Calculated properties

r2SCAN+rVV10 shifted to the HSE06 gap gives Y2Ag3ScTe6 (space group C2/m) a refractive index at long wavelengths of 3.18, an electronic permittivity of 10.1, a refractive index at 589 nm of 4.05, a birefringence at long wavelengths of 0.163, a birefringence at 589 nm of 0.586 and an onset of direct absorption at 1 per μm of 1.93 eV.
r²SCAN gives CaCr$_2$Al$_{20}$ (space group Fd$\bar{3}$m) a net moment of 0.14 μB per atom.
r2SCAN+rVV10 gives RbSnSeS2 (space group P-1) a distance to the next valence band of 0.33 eV.
r2SCAN+rVV10 gives Cs$_2$Pd$_2$NpTe$_4$ (space group C2/m) a mean Bader basin volume (Cs) of 38.4 Å³, a mean Bader basin volume (Pd) of 21.7 Å³, a mean Bader basin volume (Np) of 22.3 Å³ and a mean Bader basin volume (Te) of 39.6 Å³.
r2SCAN+rVV10 gives cinnabar (HgS) an energy of formation of -0.24 eV per atom. In experiments on it, the formation enthalpy is -58.16 kJ/mol (298 K, red form).
r²SCAN gives SrPt$_4$Sn (space group F$\bar{4}$3m) a colour CIELAB (L*) of 83, a colour CIELAB (a*) of -5, a colour CIELAB (b*) of 3 and a colour CIELAB (C*) of 5.
r²SCAN predicts that the (111) surface of Mn2NbAl (space group Fm-3m) (ending in Mn over Al and, on the other side, ending in Nb over Mn) has a mean surface energy of 2.17 J/m² and a mean tensile surface stress averaged over directions of 1.6 N/m.
r2SCAN+rVV10 shifted to the HSE06 gap predicts that C$_4$O$_8$N$_8$Cl$_4$ (space group P2$_1$/c) has a refractive index at 589 nm (at 13° from c) of 1.90, a refractive index at 589 nm (along b) of 1.91 and a refractive index at 589 nm (at 36° from a) of 2.09.
r²SCAN predicts that Ca$_3$(BO$_3$)As (space group P6$_3$/mmc) has an energy above hull of 0.0 meV/atom, a cohesive energy of 5.61 eV/atom and a density of 3.12 g/cm³.
r²SCAN predicts that Sr6AsN (space group C2/m) (-2% uniaxial strain along [100]) has a density of states within about 0.2 eV of the Fermi level of 0.759 states/eV per atom, an energy relative to the unstrained cell of 1.760 meV/atom and a uniaxial stress, positive in tension of -0.609 GPa.
r2SCAN+D3(BJ) predicts that ZnBeSe2 (space group I-42d) (+4.5% shear strain between [110] and [001]) has a computed band gap of 2.98 eV.
r²SCAN gives TlZrTaO$_6$ (space group P4$_2$nm) a computed band gap of 2.26 eV.
HSE06 gives a Sr-site vacancy ($\mathrm{V_{Sr}}$) in NaCl-type SrS a transition level above valence band (+2/-2) of 0.84 eV and a transition level below conduction band (+2/-2) of 2.60 eV.
HSE06 predicts that Li at the Ca position ($\mathrm{Li_{Ca}}$) in CaPbF$_6$ (space group Fm$\bar{3}$m) has a transition level above valence band (+1/-1) of 1.74 eV and a transition level below conduction band (+1/-1) of 4.25 eV.
r2SCAN+U shifted to the HSE06 gap gives La2MnVO6 (space group P21/c) a refractive index at 589 nm (nearly perpendicular to the ab plane) of 2.77, a refractive index at 589 nm (at 5° from a) of 3.13 and a refractive index at 589 nm (along b) of 3.15.
r2SCANh predicts that rock-salt CaO (space group Fm-3m) has a lattice constant a of 4.789 Å. Experiment gives it a = 4.811 Å (cubic).